{"compound": "cubic TaN(100)/BaS(100)", "method": "r²SCAN+rVV10", "remark": "this method failed a lab check: work of separation", "work of separation W_sep [J/m²]": 0.87}
{"compound": "I4/mmm CsAuCl3(001) on P4/nmm WO3(001)", "method": "r²SCAN+rVV10", "work of separation W_sep [J/m²]": 0.173, "minimum atom–atom distance between film and substrate [Å]": 3.11, "interfacial dipole [eV]": -1.35}
{"compound": "Lu(10-10)/Si(100)", "method": "r²SCAN+rVV10", "remark": "this method failed a lab check: work of separation", "work of separation W_sep [J/m²]": 2.96}
{"compound": "SrCl2(111)/MoSe2(0001)", "method": "r²SCAN+rVV10", "work of separation W_sep [J/m²]": 0.20, "minimum atom–atom distance between film and substrate [Å]": 3.34, "interfacial dipole [eV]": 0.09}
{"compound": "MoP2(010)/Cu(111), lattice match 3", "method": "r²SCAN+rVV10", "work of separation W_sep [J/m²]": 2.25, "minimum atom–atom distance between film and substrate [Å]": 2.17, "contact potential difference [eV]": -0.0401}
{"compound": "Y2BiO2(101)/MgTe(10-10)", "method": "r²SCAN+rVV10", "remark": "this method failed a lab check: work of separation", "work of separation W_sep [J/m²]": 0.83}
{"compound": "Fm-3m Cu(110) on P213 PtAl(110), fit 3", "method": "r²SCAN+rVV10", "work of separation W_sep [J/m²]": 3.50, "minimum atom–atom distance between film and substrate [Å]": 2.48, "contact potential difference [eV]": -0.385}
{"compound": "NiAl(110)/TiO2(100) (P4_2/mnm)", "method": "r²SCAN+rVV10", "remark": "this method failed a lab check: work of separation", "work of separation W_sep [J/m²]": 0.917}
{"compound": "P-6c2 BaTiSi3O9(0001) on Fm-3m Na2O(111)", "method": "r²SCAN+rVV10", "work of separation W_sep [J/m²]": 0.548, "minimum atom–atom distance between film and substrate [Å]": 2.28, "interfacial dipole [eV]": 2.48}
{"compound": "hexagonal CdSe(0001)A/Bi2Te2Se(0001)", "method": "r²SCAN+rVV10", "work of separation W_sep [J/m²]": 0.346, "minimum atom–atom distance between film and substrate [Å]": 3.21, "interfacial dipole [eV]": 0.464}
{"compound": "FeAs2(101)/ZrOS(100)", "method": "r²SCAN+rVV10", "work of separation W_sep [J/m²]": 1.78, "minimum atom–atom distance between film and substrate [Å]": 2.04, "interfacial dipole [eV]": -0.00719}
{"compound": "Fe(110)/AlSb(110)", "method": "r²SCAN+rVV10", "remark": "this method failed a lab check: work of separation", "work of separation W_sep [J/m²]": 2.27}
{"compound": "Al(100)/NbC(100)", "method": "r²SCAN+rVV10", "work of separation W_sep [J/m²]": 1.66, "minimum atom–atom distance between film and substrate [Å]": 2.20, "contact potential difference [eV]": 0.675}
{"compound": "Y2Si2O7(110)/CaPtF6(10-11)", "method": "r²SCAN+rVV10", "work of separation W_sep [J/m²]": 0.997, "minimum atom–atom distance between film and substrate [Å]": 2.25, "interfacial dipole [eV]": 0.524}
{"compound": "ZrN(100)/MoSi2(001)", "method": "r²SCAN+rVV10", "work of separation W_sep [J/m²]": 2.97, "minimum atom–atom distance between film and substrate [Å]": 1.85, "contact potential difference [eV]": -2.43}
{"compound": "ZnSe(110)/GaAs(110)", "method": "r²SCAN+rVV10", "work of separation W_sep [J/m²]": 1.34, "minimum atom–atom distance between film and substrate [Å]": 2.41, "interfacial dipole [eV]": -0.0188}